At the r²SCAN level, hexagonal silver aluminium oxide (P6_3/mmc) shows a vibrational contribution to the free energy at 50 K of 73 meV per atom, a vibrational contribution to the free energy at 100 K of 71 meV per atom, a vibrational contribution to the free energy at 200 K of 63 meV per atom, a vibrational contribution to the free energy at 298 K of 48 meV per atom, a vibrational contribution to the free energy at 600 K of -31 meV per atom and a vibrational contribution to the free energy at 1000 K of -192 meV per atom.